Calculated properties

- Ni5GeAs (P4/mmm): DFT-PBEsol DOS near EF (about ±0.2 eV) 0.597 states/eV per atom, G_VRH 66.25 GPa, aggregate Young's modulus Y (VRH) 178.8 GPa, c11 277.4 GPa, c12 135.0 GPa, c13 179.2 GPa
- CaYAu2Ga4 (Amm2): DFT-r2SCAN DOS near EF (about ±0.2 eV) 0.221 states/eV per atom
- Ti3Mo (Cmcm): rVV10 (remark: doubtful: the average over energy may be far from the value at the Fermi level itself, and can even change the other way) DOS near EF (about ±0.2 eV) 1.468 states/eV per atom
- RuZn7 (Fm-3m): WC DOS near EF (about ±0.2 eV) 0.487 states/eV per atom
- B2 IrAl (Pm-3m), +2.25% biaxial strain in the (110) plane, other dimensions held: DFT-PBEsol DOS near EF (about ±0.2 eV) 0.332 states/eV per atom, average Fermi velocity 3.352 10⁵ m/s, strain energy 22.50 meV/atom, mean in-plane stress (negative in compression) 11.25 GPa
- Mg4Pd3In (P4/mmm), under uniaxial strain of +2.4% in the [001] direction, other dimensions fixed: rSCAN DOS near EF (about ±0.2 eV) 0.316 states/eV per atom
- TiRuIrPt (Pmmm): DFT-r2SCAN DOS near EF (about ±0.2 eV) 0.735 states/eV per atom, average Fermi velocity 4.552 10⁵ m/s, intraband plasma frequency ωp (isotropic average) 5.872 eV, (ρλ)_avg over directions 7.667 10⁻¹⁶ Ω m²
- NiAlGe (F-43m), [110] axis strained uniaxially by +0.8%: WC DOS near EF (about ±0.2 eV) 0.344 states/eV per atom, average Fermi velocity 8.844 10⁵ m/s
- Zr4GaSiC2 (P-6m2): r²SCAN-L DOS near EF (about ±0.2 eV) 0.369 states/eV per atom
- HfZrBiSb (11-20) (P-3m1), 10.3 Å thick layer: DFT-HSE06 DOS near EF (about ±0.2 eV) 0.478 states/eV per atom
- PbSnZnTe3 (Imm2): DFT-r2SCAN DOS near EF (about ±0.2 eV) 0.113 states/eV per atom
- P (P2/m), [010] axis strained uniaxially by +1%: DFT (LDA) DOS near EF (about ±0.2 eV) 0.042 states/eV per atom
- Ba2Mg4GaSn3 (P-4m2), [001] axis strained uniaxially by +1%: optB88-vdW DOS near EF (about ±0.2 eV) 0.370 states/eV per atom
- SrIrFeB2 (I-4m2): AM05+SOC DOS near EF (about ±0.2 eV) 0.712 states/eV per atom, max. atomic spin moment ms 0.517 μ_B, maximum absolute site-resolved orbital moment m_orb 0.024 μ_B
- Mn2Co4Ga2C (I4/mmm): DFT-HSE06 DOS near EF (about ±0.2 eV) 0.162 states/eV per atom, spin polarization around the Fermi energy 83.57 %, max. atomic spin moment ms 3.096 μ_B
- Zr5Sn (Cmmm): LDA (VWN) (remark: doubtful: the average over energy may be far from the value at the Fermi level itself, and can even change the other way) DOS near EF (about ±0.2 eV) 1.104 states/eV per atom